DFT results

tetragonal Sc12ZrAl3 (P4/mmm, no. 123) was studied in r2SCAN, where its conventional cell volume equals 360.0 Å³, its number of atoms in the cell equals 16 and its volume per atom equals 22.50 Å³.
Within r2SCAN, orthorhombic sodium orthovanadate (Pmn21, no. 31) is found to have a unit-cell volume of 235.2 Å³, a number of formula units Z of 2 and a volume per atom of 14.70 Å³.
Within PBEsol, monoclinic Pb3SnS4 (C2/c, no. 15) is found to have a cell volume V of 804.4 Å³ and a number of formula units Z of 4.
hexagonal CsY6Ni3Si3Cl6 (P-62m, no. 189) was studied in r2SCAN+rVV10, where its cell volume V (19 atoms) equals 502.0 Å³.